## Fe₃Pd₂Pt₄Ni₃ (#10)
EAM (force field) results
bulk modulus B_0: 202 GPa

## Ba₃Bi₂O (#63)
r2SCAN+rVV10 results
bulk modulus B_0: 33 GPa

## strontianite (strontium carbonate)
PBEsol, Reuss's bound at 300 K, on the crystal relaxed again in that results
bulk modulus B_0: 55 GPa
measured: bulk modulus 58 GPa (strontianite, isothermal, pressure derivative assumed 4, DAC compression)

## Pb(N₃)Cl (#11)
DFT-r2SCAN results
bulk modulus B_0: 46 GPa

## TaAgCu₂ (#139)
EAM (force field) results
bulk modulus B_0: 120 GPa

## Sc₄PS₄ (#87)
SevenNet-0 (machine-learned potential) results
bulk modulus B_0: 73 GPa

## La₂PtO₄ (#139)
DFT-r2SCAN results
bulk modulus B_0: 142 GPa

## C₁₆H₁₁Cl₄CsO₆ (#2)
r2SCAN+rVV10 results
bulk modulus B_0: 12 GPa